[HSE] ordered Ca2NBr0.5I0.5 [R-3m, no. 166]: volume of the conventional unit cell (hexagonal axes, 24 atoms) = 518.6 Å³, volume per atom = 21.61 Å³
[SCAN+rVV10] CsRbWO4 [I-4, no. 82]: unit cell volume (Z = 2) = 420.6 Å³
[r2SCAN+D3(BJ)-ATM] CuCdAlTe3 [Cm, no. 8]: unit cell volume (12 atoms) = 352.7 Å³
[r²SCAN] HfNi3 [Pmmn, no. 59]: unit cell volume (Z = 2) = 101.6 Å³